| Compound | Symmetry | System | Functional | Remark | Result |
|---|---|---|---|---|---|
| CuInHf2O6 | No. 146 | - | r2SCAN | - | density ρ 8.448 g/cm3; avg. NN distance rNN 2.042 Å; cell parameter a 5.409 Å; c 14.70 Å; Hf-site bond length averaged over the 6 nearest neighbours 2.088 Å |
| VN2F4 | No. 10 | - | r2SCAN+U+rVV10 | - | effective density of states in the valence band at room temperature 1.6e+21 per cm³; ΔE to next VB (same spin) 1.30 eV; energy separation between the spin-up and spin-down valence-band maxima 1.30 eV |
| rhombohedral Ca3SiO5 | R3m | holes | r2SCAN with spin–orbit coupling | - | maximum PF/τ at room temperature 8.5 ×10¹⁰ W/(m K² s); maximum PF/τ at 600 K 7.7 ×10¹⁰ W/(m K² s); maximum PF/τ at 900 K 6.1 ×10¹⁰ W/(m K² s) |
| Tl2ZrS3 | P21/m | - | HSE06 with spin–orbit coupling | - | intrinsic S(900 K) along the σ_max axis 653 uV/K; intrinsic thermopower along the second most conductive direction at 900 K -438 uV/K; thermoelectric power of the undoped crystal along its least conducting principal axis at 900 K 112 uV/K |
| yellow-phase RbSnI3 | - | - | r2SCAN+rVV10 shifted to the HSE06 gap | - | na(589 nm) 2.47; refractive index at 589 nm for light polarized along b 2.57; refractive index nc at 589 nm 2.48 |
| SrCu3O4 | No. 65 | - | r2SCAN | - | rms vibrational amplitude of strontium along a single axis at T = 0 K 0.041 Å; rms vibrational amplitude of copper along a single axis at T = 0 K 0.042 Å; rms vibrational amplitude of oxygen along a single axis at T = 0 K 0.061 Å |
| Sc2Ti2O7 | C2/m | Sc 2p core level, reference: scandium, in space group 194 | r2SCAN | - | binding energy below the valence band edge 398.55 eV; core-level binding energy shift 0.25 eV; initial-state contribution to the binding energy shift -2.40 eV; screening contribution to the core-level shift 2.65 eV |
| LaInS3 | Pnma | - | HSE06 with spin–orbit coupling | - | intrinsic σ/τ along the a axis at 900 K 0.00015 ×10¹⁸ per Ω m s; b-axis electrical conductivity per relaxation time σ/τ of the undoped material at 900 K 0.00032 ×10¹⁸ per Ω m s; c-axis electrical conductivity per relaxation time σ/τ of the undoped material at 900 K 7.2e-05 ×10¹⁸ per Ω m s |
| Cs2Na2Mg4SbAs3 | No. 107 | -1.2% biaxial strain in the (001) plane | r2SCAN | - | relative change in the (001) interplanar spacing 0.911 % |
| Ti3Mn | No. 63 | - | r2SCAN | - | lightness (L*) 74; CIE a* 2; b* coordinate in CIELAB colour space 2; C* (CIELAB color) 3 |
| ordered Hf0.5Ti0.5As | No. 160 | - | r2SCAN | - | small-sphere absorption in water over the 400–700 nm range 12 μm²/μm³; small-sphere absorption in water over the 700–1350 nm range 5.2 μm²/μm³ |
| ordered Ta1.5Nb0.5Au3 | No. 38 | - | r2SCAN+SOC | doubtful: it includes the strain energy of another functional's geometry | excess enthalpy over a mechanical mixture of I4/mmm Nb2Au3 and I4/mmm Ta2Au3 -1.141 meV per atom |
| TiCoNiCu | P4mm | - | EAM (force field) | - | average volume per atom 12.9 Å³/atom |
| Fr2Ga3 | No. 139 | - | r2SCAN shifted to the HSE06 gap | - | computed absorption onset relative to the band gap 0.55 eV; direct absorption edge (α = 10 μm⁻¹) 1.02 eV; α at 589 nm (direct transitions only) 72 per μm; ideal solar cell efficiency for a 0.5 μm thick absorber with direct absorption only 0.9 % |
| ZrMoZn4 | No. 216 | +0.5% biaxial strain in the (111) plane | rMS-RPBEl | - | average volume per atom 15.1 Å³/atom |
| GaAl2BAs4 | No. 160 | neutral arsenic on the aluminum site (site 2 of 2), 32-atom cell, from the pure elements | r2SCAN | doubtful | formation enthalpy 2.66 eV |
| Ba2AuGa3Sn4 | No. 115 | - | r2SCAN | - | principal component of the electric field gradient at the barium site -2.18 ×10²¹ V/m²; quadrupole asymmetry parameter for barium 0.82; magnitude of e²qQ/h at the Ba site 12.5 MHz; max. NQR freq. (Ba) 6.89 MHz |
| Pb2SiC | No. 160 | at 0.5 GPa | HSE06 | - | average volume per atom 21.4 Å³/atom |
| ordered Mg0.5Cd2.5Ga | No. 38 | - | PBEsol | - | density ρ 7.417 g/cm3; avg. NN distance rNN 2.925 Å; cell parameter a 9.217 Å; b-axis lattice constant 3.087 Å; c 11.42 Å; mean Mg–neighbor distance (12 nearest neighbors) 3.105 Å |
| AgTiO(AsO4) | No. 15 | - | r2SCAN | - | average Bader volume of Ag 17.8 Å^3; average Bader volume of Ti 6.9 Å^3; average Bader volume of As 7.5 Å^3; average Bader volume of O 13.3 Å^3 |
| La4Pd2N | No. 12 | - | r2SCAN | - | principal component of the electric field gradient at the nitrogen site -0.37 ×10²¹ V/m²; quadrupole asymmetry parameter for nitrogen 0.03; magnitude of e²qQ/h at the N site 0.183 MHz; max. NQR freq. (N) 0.139 MHz |
| ZrSnSe2S2 | P-4 | +1.6% biaxial strain in the (110) plane | GLLB-SC | - | conduction-band effective mass 0.63 m0 |
| CaCd2As2(0001) with a CdCl2(0001) overlayer | - | - | r2SCAN+rVV10 with HSE06 band edges | - | valence-band offset (CdCl2 minus CaCd2As2) -4.74 eV; conduction-band offset (CdCl2 minus CaCd2As2) -0.79 eV |
| CsLiLa2O4 | No. 63 | - | r2SCAN | - | NN Li–O separation 1.97 Å; NN La–O separation 2.35 Å; NN Cs–O separation 3.24 Å |
| Ca2LaCu2GaO7 | No. 1 | - | HSE06 | - | largest unsigned sphere-projected magnetic moment among copper sites 0.68 Bohr magnetons |
| MgAu2In | No. 6 | - | r2SCAN | - | computed E_gap with SO coupling 0.00 eV |
| Sr3Al3Ge2SbO14 | No. 150 | aluminum-site vacancy | r2SCAN with HSE06 band edges | - | number of unpaired spins in charge state +3 0.00; number of unpaired spins in charge state +2 1; number of unpaired spins in charge state +1 0.00; number of unpaired spins in charge state -2 1; number of unpaired spins in charge state -3 0.00 |
| Ni2RuInB | P4/mmm | - | r2SCAN | - | NN Ni–B separation 1.96 Å; NN Ru–B separation 2.02 Å; NN Ru–In separation 2.77 Å |
| Ba2MnPd3As4 | No. 115 | - | r2SCAN | - | elastic stiffness C11 128 GPa; elastic stiffness C12 49.5 GPa; elastic stiffness C13 58.3 GPa; elastic stiffness C33 109 GPa; elastic stiffness C44 48.4 GPa; elastic stiffness C66 26.9 GPa |
| KS | No. 194 | - | AFQMC | - | cohesive energy Ec 3.039 eV per atom |
| Cu2GeF8 | No. 12 | - | r2SCAN+U+rVV10 | - | energy above the convex hull 86 meV per atom; density ρ 4.60 g/cm3 |
| (AsCl4)(AsF6) | No. 85 | - | r2SCAN+rVV10 | - | NN As–F separation 1.72 Å; NN As–Cl separation 2.07 Å |